Computed values

Pd6TeSe (Amm2) by r2SCAN -> Se 4p PDOS per atom integrated over occupied states 4.2, DOS-weighted average of E − E_F over occupied Se 4p states -5.22 eV